First-principles data

At the r²SCAN level, Ti3AgN [Pm-3m] shows a cell volume V (5 atoms) of 70.65 Å³ and a volume per atom of 14.13 Å³.
According to PBE, yttrium chromium arsenide (YCrAs<sub>2</sub>) [R-3m] has a cell volume V (hexagonal axes, Z = 3) of 241.3 Å³.
At the PET-MAD-S 1.6 (machine-learned potential) level, bismuth gallium aluminum nitride (BiGa<sub>4</sub>AlN<sub>6</sub>) [P3m1] shows a cell volume V (12 atoms) of 149.8 Å³.
At the PET-OMat-S (machine-learned potential) level, BaSrCd4O6 [C2/m] shows a cell volume V of 371.6 Å³, a number of formula units Z of 2 and a volume per atom of 15.48 Å³.
According to r2SCAN+D3(BJ)-ATM, Ge1 Si1 Ta2 Zr2 [Cmcm] has a cell volume V of 437.2 Å³ and a number of formula units Z of 4.
According to MACE-MPA-0 (machine-learned potential), potassium barium phosphide (KBaP) [F-43m] has a cell volume V (12 atoms) of 438.8 Å³.
At the PBEsol level, intermetallic CoPd<sub>4</sub> [C2/m] (remark: doubtful: it relaxed to a cell whose proportions differ from the given one's by over 8%) shows a cell volume V (Z = 2) of 138.8 Å³.
According to PBEsol, tantalum hafnium oxide (Ta<sub>3</sub>HfO<sub>8</sub>) [Cmmm] has a cell volume V of 246.2 Å³ and a number of atoms in the cell of 24.
At the HSEsol level, hafnium copper germanide (Hf<sub>2</sub>CuGe) [P4/mmm] shows a cell volume V of 67.99 Å³ and a number of atoms in the cell of 4.
At the r²SCAN level, intermetallic Li<sub>16</sub>CaMg<sub>12</sub> [I-43m] shows a cell volume V (58 atoms) of 1249 Å³ and a volume per atom of 21.54 Å³.
At the PBEsol level, Ag1 As1 S4 Sn1 [Imma] shows a cell volume V of 603.5 Å³ and a number of formula units Z of 4.
According to PBE, hexagonal close-packed tantalum has a cell volume V of 37.50 Å³ and a number of atoms in the cell of 2.
At the r²SCAN level, Pd4Au [Immm] shows a cell volume V (10 atoms) of 154.3 Å³ and a volume per atom of 15.43 Å³.
According to r2SCANh, O24 P6 Po1 Ta1 Ti2 [R3] has a cell volume V (hexagonal axes) of 1409 Å³ and a number of formula units Z of 3.
According to vdW-DF, cubic calcium fluoride has a cell volume V of 171.8 Å³, a number of formula units Z of 4 and a volume per atom of 14.32 Å³.
At the PBEsol+U level, barium calcium hafnium oxide (BaCaHf<sub>2</sub>O<sub>6</sub>) [Fm-3m] shows a cell volume V of 558.5 Å³ and a number of formula units Z of 4.
According to GFN1-xTB (tight binding), tin lead silicide (SnPbSi<sub>6</sub>) [P-42m] has a cell volume V (Z = 1) of 201.5 Å³ and a volume per atom of 25.19 Å³.
At the SevenNet-l3i5 (machine-learned potential) level, intermetallic Mg<sub>2</sub>Al [C2/c] shows a cell volume V (12 atoms) of 244.8 Å³.
At the TM level, scandium copper telluride (ScCuTe<sub>2</sub>) [P-42<sub>1</sub>m] shows a cell volume V (8 atoms) of 192.7 Å³.
According to r²SCAN, La2CuZn [Pmm2] has a cell volume V (4 atoms) of 98.16 Å³.
At the PET-OMat-S (machine-learned potential) level, nickel bismuth phosphide (NiBiP) [Pca2<sub>1</sub>] shows a cell volume V (Z = 4) of 222.3 Å³.
According to HSE06, orthorhombic distrontium silicide has a cell volume V of 400.6 Å³ and a number of atoms in the cell of 12.
According to PET-MAD-S 1.6 (machine-learned potential), Co1 Mo1 Ni2 Si4 W1 [C2] has a cell volume V of 502.8 Å³ and a number of atoms in the cell of 36.
According to r2SCAN+U, FrTi3F9 [C2/m] has a cell volume V (Z = 2) of 410.3 Å³.
According to PBEsol, Ac1 O6 Sc1 Te1 [P312] has a cell volume V of 131.3 Å³ and a number of formula units Z of 1.
At the HSE12s level, PbCd3S2Te2 [P3m1] shows a cell volume V of 256.9 Å³ and a number of atoms in the cell of 8.
According to r²SCAN, Ba<sub>2</sub>Si<sub>3</sub>O<sub>8</sub> (dibarium trisilicate) [P2<sub>1</sub>/c] has a cell volume V (Z = 4) of 819.0 Å³.
At the r2SCAN+rVV10 level, CuNi(CN)<sub>4</sub> (copper tetracyanonickelate) [Cmcm] shows a cell volume V of 578.8 Å³ and a number of formula units Z of 4.
According to SG4, K2HgSnSe4 [I-42m] has a cell volume V (Z = 2) of 447.1 Å³.
At the optB86b-vdW level, MgLaLuSiO6 [R3] shows a cell volume V (hexagonal axes) of 322.0 Å³ and a number of atoms in the cell of 30.
According to PBEsol, cobalt nickel germanide (CoNiGe<sub>2</sub>) [Pmc2<sub>1</sub>] has a cell volume V (8 atoms) of 104.3 Å³.
At the r²SCAN level, tantalum germanide (Ta<sub>3</sub>Ge<sub>2</sub>) [P4/mbm] shows a cell volume V (10 atoms) of 164.7 Å³.